First-principles data

B3LYP run on Ti4Ni2O [Fd-3m] finished: M_tot per f.u. = 3.67 μ_B
r²SCAN+rVV10 run on SnGeTe2 [Cm] finished: M_tot per f.u. = 0.00 μ_B
r²SCAN+rVV10 run on Cs2WSe4 [Pnma] finished: M_tot per f.u. = 0.00 μ_B
DFT (r2SCAN) run on LuCoF5 [C2/c] (remark: another spin order may be lower) finished: M_tot per f.u. = 3.00 μ_B
DFT (PBEsol) run on SrFeF6 [R-3] (remark: doubtful: two programs disagree under PBEsol; another spin order may be lower) finished: M_tot per f.u. = 4.0 μ_B
DFT (r2SCAN) run on Cu2BeSiSe4 [Pmn2_1] finished: M_tot per f.u. = 0.00 μ_B
r²SCAN+D4 run on C6H12PON3 [R3m] finished: M_tot per f.u. = 0.00 μ_B
DFT (r2SCAN) run on MnFeGaO4 [Imma] finished: M_tot per f.u. = 0.00 μ_B